Simulation summary

Task: estimate the r²SCAN result for Nd2PdPb (space group Pnma).
Answer: formation enthalpy -0.8 eV atom⁻¹

Q: What does r2SCAN+rVV10 give for ordered BaSb0.5As0.5 (space group Cm)?
A: The CIE L* is 65, the redness (a*) is -2, the b* value is 0.00 and the C* is 2.

Task: estimate the r2SCAN+rVV10 result for BaLaBr5 (space group C2/c).
Answer: cell volume per atom 32 Å3/atom

Q: What does r2SCAN+D3(BJ)-ATM give for K3Sc3TeSe5 (space group Cm)?
A: The average ε_∞ is 5.999 and the static refractive index n(0) averaged over directions is 2.449.

Task: estimate the r2SCAN+rVV10 result for SrAg2Se2 (space group P-3m1).
Answer: hole effective mass m_h* in the (001) plane 0.70 m_0 and m*_h,∥c 0.96 m_0

Q: What does r²SCAN give for ThCoC2 (space group Amm2)?
A: The mean atoms-in-molecules (AIM) charge on Th is 2.02 e, the mean atoms-in-molecules (AIM) charge on Co is 0.09 e and the mean atoms-in-molecules (AIM) charge on C is -1.05 e.

Task: estimate the r²SCAN result for lithium lanthanum orthosilicate (LiLaSiO4) (space group P2_1/c).
Answer: E above hull 22 meV per atom, E_coh 6.29 eV atom⁻¹ and ρ_calc 4.21 g/cm^3

Q: What does r2SCAN shifted to the HSE06 gap give for Li2CeHgSe4 (space group P2/m)?
A: The refractive index n at 17° from [100] (λ = 589 nm) is 2.73, the principal refractive index at 589 nm (axis inclined 38° to c) is 3.34 and the index of refraction along b at a wavelength of 589 nm is 3.56.

Task: estimate the HSE06+SOC result for Si0.15625Ge0.84375/Si0.96875Ge0.03125 on Si(001).
Answer: conduction band offset E_c(Si0.96875Ge0.03125) − E_c(Si0.15625Ge0.84375) -0.306 eV, valence band offset E_v(Si0.15625Ge0.84375) − E_v(Si0.96875Ge0.03125) 0.851 eV, calculated E_g(Si0.15625Ge0.84375) 0.552 eV and calculated E_g(Si0.96875Ge0.03125) 1.10 eV

Task: estimate the r2SCAN+SOC result for Hg2CdTe3 (space group Cc) (remark: The undoped crystal's own electrons and holes change the coefficient by 10 μV/K or more up to 10¹⁹ per cm³ at 300 K, up to 10¹⁹ at 600 K and up to 10²⁰ at 900 K, and the second set's often at heavier doping and lower temperature too. Those values, of which some even have their sign reversed, hang on the gap, and on giving electrons and holes the same relaxation time. r2SCAN can close a real gap. HSE06 gives these bands a gap of 0.18 eV).
Answer: intrinsic electrical conductivity divided by the relaxation time at room temperature 0.47 ×10¹⁸ per Ω m s, intrinsic electrical conductivity divided by the relaxation time at 600 K 1.2 ×10¹⁸ per Ω m s and intrinsic electrical conductivity divided by the relaxation time at 900 K 2.2 ×10¹⁸ per Ω m s

Task: estimate the r2SCAN+rVV10 result for Ag2CdSnSe3S (space group Cm).
Answer: CBM effective mass 0.08 m_0

Task: estimate the r2SCAN+rVV10 result for Ba2MnSe4 (space group Pnma).
Answer: net magnetic moment μ 0.4 Bohr magnetons per atom